{"compound": "ordered Hg0.8Zn0.2S", "space_group": "I-4m2", "system": "-0.5% uniaxial strain parallel to [100]", "method": "PBEsol", "lowest optical phonon at the zone centre (negative if imaginary) [cm⁻¹]": 20.96}
{"compound": "SrPdRuO6", "space_group": "P312", "method": "r²SCAN", "Curie temperature [K]": 74, "mean field temperature [K]": 96, "Curie Weiss temperature [K]": 96, "magnon bandwidth [meV]": 41}
{"compound": "Mg2SiO4", "space_group": "I-42d", "method": "r²SCAN", "largest longitudinal e [C/m²]": 0.89, "largest longitudinal d [pC/N]": 9.6, "largest shear d [pC/N]": 29.4, "size of hydrostatic d [pC/N]": 0.0, "largest longitudinal g [mV m/N]": 99.2, "largest thickness coupling k2 [%]": 7.4}
{"compound": "CaPd2Ga3", "space_group": "P6/mmm", "method": "optB88-vdW", "remark": "doubtful: it includes the strain energy of another functional's geometry", "formation energy [eV per atom]": -0.6}